First-principles data

Ba2SiTe4 in P21/m was studied in PBEsol, where its unit cell volume equals 502.1 Å³ and its number of formula units Z equals 2. Within PET-MAD-S 1.6 (machine-learned potential), SnPb5S6 in C2/m is found to have a unit cell volume of 635.0 Å³ and a number of formula units Z of 2. RuW in Pm-3m was studied in PBEsol, where its unit cell volume (Z = 1) equals 29.51 Å³. Within CHGNet 0.3.0+D3(BJ) (machine-learned potential), hafnium(IV) selenide in Pa-3 is found to have a unit cell volume of 279.5 Å³ and a number of atoms in the cell of 12. Within PBEsol, Cu2CoTa in Pmmn is found to have a unit cell volume of 99.86 Å³ and a number of formula units Z of 2. Within PET-OMAD-S (machine-learned potential), Rb4AuBr2Cl in P2/m is found to have a unit cell volume of 312.1 Å³, a number of atoms in the cell of 8 and a volume per atom of 39.01 Å³. Within PBE, Fe2BiScO6 in R3 (remark: not the ground state) is found to have a unit cell volume (hexagonal axes) of 369.4 Å³ and a number of atoms in the cell of 30. LaIn2BiTe4 in P2/m was studied in PBEsol, where its unit cell volume (8 atoms) equals 271.2 Å³.